{"compound": "HoS", "space_group": "Fm-3m", "method": "r²SCAN", "ε2^inter(3 eV)": 1.2, "ε2^inter(5 eV)": 2.7}
{"compound": "LaCuGe3", "space_group": "Cmmm", "method": "r²SCAN", "ε2^inter(3 eV)": 14, "ε2^inter(5 eV)": 8.7}